AlNaB14 (Imma, no. 74) was studied in r2SCAN, where its mean Na Bader volume equals 7.5 Å3, its mean Al Bader volume equals 3.7 Å3 and its mean B Bader volume equals 8.1 Å3.
HfTi2NiPd3As4 (Pm) was studied in r2SCAN, where its mean Hf Bader volume equals 13.5 Å3, its mean Ti Bader volume equals 10.4 Å3, its mean Ni Bader volume equals 12.9 Å3, its mean Pd Bader volume equals 18.0 Å3 and its mean As Bader volume equals 20.2 Å3.
Within r2SCAN, LaPt4In (Cmmm) is found to have a mean La Bader volume of 20.9 Å3, a mean Pt Bader volume of 20.2 Å3 and a mean In Bader volume of 15.9 Å3.
ZnTlP3O9 (Pbcm, no. 57) was studied in r2SCAN, where its mean Tl Bader volume equals 33.4 Å3, its mean Zn Bader volume equals 8.6 Å3, its mean P Bader volume equals 2.9 Å3 and its mean O Bader volume equals 16.3 Å3.